Formula	Symmetry	Method	Remark	c-axis lattice thermal conductivity at 300 K [W/(m·K)]
Cd2ZnSeTe2	P3m1	r²SCAN	doubtful	4.452